{"formula": "InGaN2", "sg": "I-42d", "xc": "HSE06", "volume of the unit cell (16 atoms) [Å³]": 212.2}
{"formula": "PtSiS", "sg": "P213", "xc": "r2SCAN", "volume of the unit cell (Z = 4) [Å³]": 196.0}